{"compound": "Pt3Au2Cu", "space_group": "P-3m1, No. 164", "system": "-1.5% uniaxial strain along [1-100]", "method": "EAM (force field)", "remark": "without LO-TO splitting", "top optical phonon [cm-1]": 229}
{"compound": "CuAlTeSe", "space_group": "Cc, No. 9", "system": "tellurium antisite on the selenium site, in the growth that favours it most", "method": "r²SCAN with HSE06 band edges", "formation energy with Fermi level in mid gap [eV]": 0.06}